At the r²SCAN+rVV10 level, Sb4S5I2 in C2 shows a unit cell volume of 645.7 Å³ and a number of atoms in the cell of 22.
At the PET-MAD-S 1.6 (machine-learned potential) level, BaMg2InGa in Fmm2 shows a unit-cell volume of 556.6 Å³ and a number of formula units Z of 4.
According to DFT (r2SCAN), Ba4P2O in I4/mmm has a cell volume V of 445.2 Å³ and a number of formula units Z of 2.
According to DFT (r2SCAN), TaCoSi2 in Cmce has a volume of the conventional unit cell (Z = 24) of 1231 Å³.
According to GFN1-xTB (tight binding), ordered BeTe0.25Se0.75 in P-43m has a cell volume V (8 atoms) of 145.6 Å³ and a volume per atom of 18.19 Å³.
According to DFT (r2SCAN), Ni3Fe2TiO8 in R-3m has a unit cell volume (hexagonal axes, 42 atoms) of 429.2 Å³.
At the DFT (PBEsol) level, PtIn2 in I4/mcm shows a unit cell volume of 240.7 Å³, a number of formula units Z of 4 and a volume per atom of 20.06 Å³.
At the SevenNet-0 (machine-learned potential) level, Zn2TiSe4 in I-42m shows a unit-cell volume (Z = 2) of 359.2 Å³.
According to DFT (r2SCAN), Bi2Rh2O7 in Fd-3m has a unit cell volume (88 atoms) of 1088 Å³ and a volume per atom of 12.36 Å³.
At the SevenNet-0 (machine-learned potential) level, BaCa3O4 in Cmmm shows a conventional cell volume of 258.8 Å³ and a number of formula units Z of 2.
At the AFQMC level, zinc-blende magnesium telluride shows a unit cell volume of 267.0 Å³ and a number of atoms in the cell of 8.
According to DFT (PBEsol), B4N3P in Pm has a unit-cell volume of 58.11 Å³ and a number of formula units Z of 1.